First-principles data

r2SCAN run on Mg2MnPd5 (Pbam) finished: unit cell volume = 243.7 Å³, number of formula units Z = 2
MACE-MPA-0 (machine-learned potential) run on Rh4InSn6 (I-42m, No. 121) finished: unit cell volume (Z = 2) = 470.0 Å³
r2SCAN run on Ta5B3 (Cmcm, No. 63) finished: unit cell volume (32 atoms) = 414.4 Å³
r²SCAN+D3(BJ)-ATM run on ScRbO2 (P63/mmc) finished: unit cell volume (8 atoms) = 130.6 Å³, volume per atom = 16.33 Å³
SevenNet-l3i5 (machine-learned potential) run on RhNiCu2 (C2/m, No. 12) finished: unit cell volume (8 atoms) = 98.53 Å³, volume per atom = 12.32 Å³
PET-OMat-S (machine-learned potential) run on anatase-type SnO2 finished: unit cell volume (Z = 4) = 170.4 Å³
r2SCAN run on YCo2Ni2Sn (Cmmm) finished: unit cell volume = 186.6 Å³, number of formula units Z = 2
r²SCAN+rVV10 run on C12H14N4O4 (P-1, No. 2) finished: unit cell volume (Z = 2) = 586.8 Å³
PBEsol+D3(BJ) run on δ-AuSn (P63/mmc) finished: unit cell volume = 86.95 Å³, number of formula units Z = 2, volume per atom = 21.74 Å³
MACE-MPA-0 (machine-learned potential) run on Cu2InGaO4 (P-3m1, No. 164) finished: unit cell volume = 103.6 Å³, number of formula units Z = 1
r2SCAN run on Sn2C (Fm-3m, No. 225) finished: unit cell volume (Z = 4) = 251.5 Å³
r2SCAN run on HfZr3Mo2Si4 (Amm2, No. 38) finished: unit cell volume = 339.8 Å³, number of formula units Z = 2, volume per atom = 16.99 Å³
HSE06 run on PbGeF6 (R-3, No. 148) finished: unit cell volume (hexagonal axes, 24 atoms) = 416.4 Å³
r²SCAN+rVV10 run on Li3ScCl6 (P6_3/mcm, No. 193) finished: unit cell volume = 808.0 Å³, number of formula units Z = 4
vdW-DF-cx run on CaAuI (P4/nmm, No. 129) finished: unit cell volume = 164.3 Å³, number of atoms in the cell = 6, volume per atom = 27.39 Å³
r2SCAN run on V3Mo5 (P4/mmm) finished: unit cell volume (Z = 1) = 117.1 Å³, volume per atom = 14.64 Å³
SevenNet-0 (machine-learned potential) run on Ti5V (P-62m, No. 189) finished: unit cell volume = 100.8 Å³, number of formula units Z = 1
r²SCAN+rVV10 run on SrHf2Se4 (P2/m, No. 10) finished: unit cell volume = 179.3 Å³, number of atoms in the cell = 7
r2SCAN run on CaAl4O7 (C2/c) finished: unit cell volume (48 atoms) = 596.2 Å³
SevenNet-0 (machine-learned potential) run on KRuTeO6 (P312) (remark: not the ground state) finished: unit cell volume (Z = 1) = 145.3 Å³
PBE run on In2O2Te (I4/mmm, No. 139) finished: unit cell volume = 181.9 Å³, number of formula units Z = 2
r2SCAN run on Gd2Cl3 (C2/m, No. 12) finished: unit cell volume (Z = 4) = 548.8 Å³
PET-OMat-S (machine-learned potential) run on Li4AgInGe2 (R-3m, No. 166) finished: unit cell volume (hexagonal axes, 24 atoms) = 391.5 Å³, volume per atom = 16.31 Å³
MACE-MPA-0 (machine-learned potential) run on HfSi2N4 (Pm, No. 6) finished: unit cell volume = 171.7 Å³, number of atoms in the cell = 14, volume per atom = 12.27 Å³